Simulation summary

Calculations on Nb6GaGe (space group Pm-3) with r2SCAN yield a reflectance (450 nm) of 53 %, a reflectance (550 nm) of 57 %, a reflectance (633 nm) of 57 % and a reflectance (650 nm) of 56 %.
With r2SCAN, we obtain for Ca2AuGa3 (space group Fmmm) a reflectance (450 nm) of 45 %, a reflectance (550 nm) of 65 %, a reflectance (633 nm) of 65 % and a reflectance (650 nm) of 65 %.
Calculations on Mg8Ni (space group I4/mmm) with r2SCAN yield a reflectance (450 nm) of 82 %, a reflectance (550 nm) of 82 %, a reflectance (633 nm) of 81 % and a reflectance (650 nm) of 81 %.
Calculations on LaTcRhSi2 (space group I-4m2) with r2SCAN yield a reflectance (450 nm) of 44 %, a reflectance (550 nm) of 51 %, a reflectance (633 nm) of 51 % and a reflectance (650 nm) of 50 %.
Calculations on YZr2In (space group P4/mmm) with r2SCAN yield a reflectance (450 nm) of 52 %, a reflectance (550 nm) of 60 %, a reflectance (633 nm) of 65 % and a reflectance (650 nm) of 65 %.
Calculations on Ti4AlGe6Si (space group I-4m2) with r2SCAN yield a reflectance (450 nm) of 53 %, a reflectance (550 nm) of 53 %, a reflectance (633 nm) of 53 % and a reflectance (650 nm) of 53 %.
With r2SCAN, we obtain for La2Rh4Ga3Ge (space group P-4m2) a reflectance (450 nm) of 50 %, a reflectance (550 nm) of 55 %, a reflectance (633 nm) of 54 % and a reflectance (650 nm) of 54 %.
Calculations on KAgZrTeSe2 (space group P21/m) with r2SCAN+rVV10 yield a reflectance (450 nm) of 34 %, a reflectance (550 nm) of 36 %, a reflectance (633 nm) of 32 % and a reflectance (650 nm) of 31 %.
Calculations on Sr2PdAg2 (space group C2/m) with r2SCAN yield a reflectance (450 nm) of 46 %, a reflectance (550 nm) of 55 %, a reflectance (633 nm) of 53 % and a reflectance (650 nm) of 54 %.
With r2SCAN, we obtain for Y2Pt3Zn (space group Fmmm) a reflectance (450 nm) of 48 %, a reflectance (550 nm) of 48 %, a reflectance (633 nm) of 48 % and a reflectance (650 nm) of 48 %.
With r2SCAN, we obtain for WNiPt6 (space group I4/mmm) a reflectance (450 nm) of 66 %, a reflectance (550 nm) of 66 %, a reflectance (633 nm) of 68 % and a reflectance (650 nm) of 68 %.
Calculations on FeNi2 (space group Cmcm) with r2SCAN yield a reflectance (450 nm) of 62 %, a reflectance (550 nm) of 65 %, a reflectance (633 nm) of 66 % and a reflectance (650 nm) of 65 %.